First-principles data

According to PET-MAD-S 1.6+D3(BJ) (machine-learned potential), MoSeTe (space group #12) has a cell volume (Z = 8) of 555.5 Å³ and a volume per atom of 23.15 Å³. At the PBEsol level, the lanthanum nickel bismuth silicide LaNi2BiSi (space group #107) shows a unit cell volume (10 atoms) of 187.3 Å³ and a volume per atom of 18.73 Å³. According to PBEsol, In6AlAs6P (space group R3m) has a volume of the unit cell (hexagonal axes, Z = 3) of 1135 Å³. According to r2SCAN, Sr2GeO4 (strontium orthogermanate) (space group #14) has a volume of the conventional unit cell (Z = 4) of 417.2 Å³ and a volume per atom of 14.90 Å³. According to SOGGA, HfTe2 (space group P63mc) has a unit cell volume (Z = 2) of 169.8 Å³. At the r2SCAN level, Nb7C2 (space group Cmc21) shows a volume of the unit cell of 559.8 Å³ and a number of formula units Z of 4. According to r2SCAN, L12 Ni3Pd (space group Pm-3m) has a volume of the unit cell of 46.96 Å³ and a number of atoms in the cell of 4. According to HSE06, Ho2SiO5 (holmium oxyorthosilicate) (space group #14) has a unit cell volume (32 atoms) of 394.2 Å³. At the rev-vdW-DF2 level, ZrGeTe4 (space group #36) shows a unit cell volume (Z = 4) of 709.6 Å³. At the PBEsol level, Ag2CdHgAs2S6 (space group #1) shows a unit-cell volume of 257.4 Å³ and a number of formula units Z of 1. According to HSEsol, NaAgTe (space group P4/nmm) has a unit cell volume (Z = 2) of 149.7 Å³. At the r2SCAN+D3(BJ) level, C8H6O2 (space group P21/c) shows a unit-cell volume of 318.0 Å³ and a number of formula units Z of 2. At the PBE level, CoCu2Sn (space group Pmmn) shows a unit-cell volume (Z = 2) of 111.3 Å³. According to B3LYP, the titanium tin oxide TiSn15O32 (space group #69) has a unit cell volume of 2350 Å³, a number of formula units Z of 4 and a volume per atom of 12.24 Å³. At the r2SCAN+D3(BJ) level, CaY2O4 (space group Cmcm) shows a volume of the unit cell of 390.6 Å³ and a number of formula units Z of 4. At the MACE-MPA-0 (machine-learned potential) level, Sr2CaGeO (space group #123) shows a unit cell volume of 121.7 Å³ and a number of atoms in the cell of 5.